First-principles data

When Ruddlesden-Popper Sr2TiO4 in I4/mmm is calculated with r²SCAN0, the calculated minimum vertical gap between the valence and conduction bands is 4.84 eV, the crystal density is 5.10 g/cc and the formation energy ΔE$_{cp}$ relative to the most competing phases is -11 meV per atom. In experiments on it, the density is 4.7 g/cm³.
When Li4TiF7 in Imm2 is calculated with HSE06 hybrid DFT, the calculated minimum vertical gap between the valence and conduction bands is 3.34 eV.
When monoclinic Zn$_2$InAsO$_6$ in #15 is calculated with r2SCAN meta-GGA, the calculated minimum vertical gap between the valence and conduction bands is 2.16 eV.
When Na2CeCl5 in Cmcm is calculated with r²SCAN+U, the calculated minimum vertical gap between the valence and conduction bands is 2.07 eV.
We ran HSE06 hybrid DFT on monoclinic MgTi$_2$O$_4$ (magnesium titanium oxide) in #4 and found that its calculated minimum vertical gap between the valence and conduction bands is 2.24 eV.
We ran HSE06 hybrid DFT on monoclinic calcium hydroxide (Ca(OH)$_2$) in #14 and found that its calculated minimum vertical gap between the valence and conduction bands is 6.30 eV and its calculated band gap with SOC is 6.30 eV.
We ran r²SCAN+U on Sr2CrSbO6 in Fm-3m and found that its calculated minimum vertical gap between the valence and conduction bands is 1.83 eV.
We ran HSE06 hybrid DFT on monoclinic NaMgIrH$_4$ (sodium magnesium iridium hydride) in #11 and found that its calculated minimum vertical gap between the valence and conduction bands is 2.60 eV, its calculated band gap with SOC is 1.65 eV and its calculated minimum direct band gap with spin-orbit coupling is 2.47 eV.